We ran r2SCAN on CaBi<sub>2</sub>ZrS<sub>6</sub> (C2/c) and found that its cell volume V is 1071 Å³ and its number of formula units Z is 4. When ZnLa2 (P4/mmm) is calculated with r2SCAN, the cell volume V (6 atoms) is 180.1 Å³. We ran HSE06 on Mg<sub>2</sub>ScSn (P4/mmm) and found that its cell volume V (Z = 1) is 86.78 Å³ and its volume per atom is 21.69 Å³. When Zr<sub>6</sub>PdSb (Pm-3) is calculated with r2SCAN, the cell volume V is 170.0 Å³ and the number of atoms in the cell is 8. We ran r2SCAN+rVV10 on Na2BaSrBr6 (R3) and found that its cell volume V (hexagonal axes, 30 atoms) is 1013 Å³. When Ge<sub>5</sub>CdSe<sub>4</sub>Te<sub>2</sub> (Pmm2) is calculated with r2SCAN, the cell volume V (Z = 1) is 291.6 Å³. When LiBa<sub>3</sub>Ir<sub>2</sub>O<sub>9</sub> (P6<sub>3</sub>/mmc) is calculated with PBEsol, the cell volume V (Z = 2) is 401.1 Å³. When t-zirconium oxide is calculated with rigid-ion Morse (force field) (remark: doubtful), the cell volume V (Z = 2) is 66.03 Å³. We ran PBE on Ti5CN4 (Immm) and found that its cell volume V (20 atoms) is 193.8 Å³. We ran PBE on monoclinic digallium trisulfide and found that its cell volume V is 460.3 Å³, its number of formula units Z is 4 and its volume per atom is 23.02 Å³. We ran LDA on Bi3Te (Pmmm) and found that its cell volume V (4 atoms) is 129.0 Å³. When lanthanum oxide bromide (LaOBr) (R-3m) is calculated with vdW-DF3-opt2, the cell volume V (hexagonal axes, Z = 6) is 432.7 Å³. We ran PBEsol on ZnTl<sub>2</sub>Se<sub>4</sub> (I-4) and found that its cell volume V is 380.8 Å³ and its number of atoms in the cell is 14. When K<sub>2</sub>TiTaO<sub>6</sub> (Fm-3m) is calculated with SevenNet-l3i5 (machine-learned potential), the cell volume V (40 atoms) is 512.6 Å³. When C<sub>22</sub>H<sub>24</sub>CdCl<sub>2</sub>N<sub>8</sub>O<sub>2</sub>S<sub>2</sub> (P-1) is calculated with r2SCAN+rVV10, the cell volume V (Z = 1) is 616.7 Å³. When cadmium(II) telluride (CdTe) (Pnma) is calculated with HSE06, the cell volume V (8 atoms) is 291.3 Å³. We ran r2SCAN0 on Sr8Ca7CrO16 (P-1) and found that its cell volume V (Z = 1) is 488.3 Å³ and its volume per atom is 15.26 Å³. We ran BEEF-vdW on Ru<sub>3</sub>Ga (Fm-3m) and found that its cell volume V (Z = 4) is 229.0 Å³ and its volume per atom is 14.31 Å³. When ScGeSbTe<sub>4</sub> (Pnma) is calculated with r2SCAN, the cell volume V is 932.7 Å³ and the number of formula units Z is 4. We ran PBEsol on PbSnSSe (R3m) and found that its cell volume V (hexagonal axes, Z = 3) is 311.6 Å³. When Y2Rh2Au (P4/mbm) is calculated with PBEsol, the cell volume V (10 atoms) is 195.5 Å³. When Dy2MgTiO6 (P21/c) is calculated with r2SCAN0, the cell volume V (20 atoms) is 221.0 Å³. We ran PBEsol on RbNa2VO4 (I-42m) and found that its cell volume V (Z = 2) is 250.0 Å³. We ran r2SCAN on La2PdAgAs2O2 (P-4m2) and found that its cell volume V (8 atoms) is 153.0 Å³.